Calculated properties

HSE06+SOC predicts that p-type conduction in BaSrTa<sub>2</sub>O<sub>7</sub> in Immm, orthorhombic has a S at carrier concentration 1e+18 cm⁻³ and T = 900 K of 767 uV/K, a S at carrier concentration 1e+19 cm⁻³ and T = 900 K of 568 uV/K, a S at carrier concentration 1e+20 cm⁻³ and T = 900 K of 371 uV/K and a S at carrier concentration 1e+21 cm⁻³ and T = 900 K of 180 uV/K.